* IrRhSr₂Ge₂ in Ibam: r²SCAN+rVV10 exfoliation energy 53.6 meV/Å², exfoliation energy 154 meV/atom, layer states at Fermi level 0.82 per eV per atom, layer work function 2.75 eV, layer net moment 0.92 μB per formula unit
* TaO₂At in Cmcm: r²SCAN+rVV10 exfoliation energy 19.1 meV/Å², exfoliation energy 35 meV/atom, layer ionisation energy 4.88 eV
* SrB₂H₆ in R3m: r²SCAN+rVV10 exfoliation energy 12.0 meV/Å², exfoliation energy 24 meV/atom, layer ionisation energy 6.84 eV, layer electron affinity 1.68 eV, layer thickness between outermost nuclei 2.79 Å
* Cr₃CoTe₈ in C2/m: r²SCAN+rVV10 exfoliation energy 27.2 meV/Å², exfoliation energy 116 meV/atom, exfoliation energy without relaxing the layer 37.0 meV/Å², exfoliation energy from a better stacking 27.8 meV/Å², layer states at Fermi level 0.49 per eV per atom
* MgS₂O₆F₂ in P3̄: r²SCAN+rVV10 exfoliation energy 11.9 meV/Å², exfoliation energy 24 meV/atom, layer ionisation energy 8.66 eV, layer electron affinity 1.35 eV
* AgSbBr₄ in C2/c: r²SCAN+rVV10 exfoliation energy 14.5 meV/Å², exfoliation energy 56 meV/atom, layer ionisation energy 6.49 eV
* Y₄As₃ in R3̄m: r²SCAN+rVV10 exfoliation energy 112.9 meV/Å², exfoliation energy 231 meV/atom, layer states at Fermi level 0.29 per eV per atom, layer work function 3.35 eV, layer thickness between outermost nuclei 9.77 Å
* 4Hb-TaSe₂: optB88-vdW exfoliation energy 28.48 meV/Å²
* C₂H₅IN₆PbS in P2₁/c: r²SCAN+rVV10 exfoliation energy 24.2 meV/Å², exfoliation energy 34 meV/atom, layer ionisation energy 5.28 eV, layer electron affinity 1.95 eV
* FeSr₂O₃Br in P4/nmm: r²SCAN+U+rVV10 exfoliation energy 19.8 meV/Å², exfoliation energy 22 meV/atom, layer ionisation energy 6.59 eV, layer electron affinity 3.74 eV
* Ge₂P₂Se₆ in Pc: r²SCAN+rVV10 exfoliation energy 24.1 meV/Å², exfoliation energy 80 meV/atom, layer ionisation energy 5.77 eV, layer electron affinity 3.71 eV
* SiSe₂ in P2₁/c: r²SCAN+rVV10 exfoliation energy 15.8 meV/Å², exfoliation energy 69 meV/atom, layer ionisation energy 6.11 eV, layer electron affinity 3.13 eV, layer thickness between outermost nuclei 6.09 Å
* BaAsSe₂F in P1̄: r²SCAN+rVV10 exfoliation energy 17.5 meV/Å², exfoliation energy 34 meV/atom, layer ionisation energy 6.01 eV, layer electron affinity 4.16 eV
* PSe in Pbcn: r²SCAN+D4 exfoliation energy 19.8 meV/Å², exfoliation energy without the dispersion term 7.85 meV/Å²
* kermesite (Sb2OS2) in P-1: r²SCAN+D4 exfoliation energy 21.2 meV/Å², exfoliation energy without the dispersion term 8.92 meV/Å²
* CdPb₂O₂Br₂ in C2/m: r²SCAN+rVV10 exfoliation energy 22.4 meV/Å², exfoliation energy 77 meV/atom, layer ionisation energy 6.12 eV, layer electron affinity 2.70 eV
* monoclinic TaS3 in P21/m: r²SCAN+rVV10 exfoliation energy 23.9 meV/Å², exfoliation energy without the dispersion term 4.97 meV/Å²
* SnPtS₄ in C2/m: r²SCAN+rVV10 exfoliation energy 20.2 meV/Å², exfoliation energy 75 meV/atom, layer ionisation energy 6.40 eV
* Ba4PdAs in P2/m: r²SCAN+rVV10 exfoliation energy 34.6 meV/Å², exfoliation energy 218 meV/atom, layer states at Fermi level 1.00 per eV per atom, layer work function 2.68 eV, layer thickness between outermost nuclei 3.37 Å
* RhCr₃Te₈ in R3̄m: r²SCAN+rVV10 exfoliation energy 23.5 meV/Å², exfoliation energy 96 meV/atom, exfoliation energy from a better stacking 26.9 meV/Å², layer states at Fermi level 0.48 per eV per atom, layer work function 5.40 eV
* ZrSe₃ in Cmcm: r²SCAN+rVV10 exfoliation energy 18.1 meV/Å², exfoliation energy 46 meV/atom, exfoliation energy from a better stacking 20.5 meV/Å², layer ionisation energy 5.64 eV
* PuSbI6 in C2: r²SCAN+rVV10 exfoliation energy 11.3 meV/Å², exfoliation energy 70 meV/atom, exfoliation energy from a better stacking 11.6 meV/Å²
* PdNiSr₂ in R3m: r²SCAN+rVV10 exfoliation energy 46.4 meV/Å², exfoliation energy 180 meV/atom, layer states at Fermi level 0.54 per eV per atom, layer work function 2.94 eV, layer net moment 1.04 μB per formula unit